Ta<sub>2</sub>Cd in I4/mmm, no. 139
functional: DFT-r2SCAN
remark: doubtful: differences from other cells or methods may come from unequal k-meshes, smearings or other settings
elastic constant C11: 181.6 GPa
elastic constant C12: 189.7 GPa
elastic constant C13: 108.2 GPa
elastic constant C33: 179.9 GPa
elastic constant C44: 103.9 GPa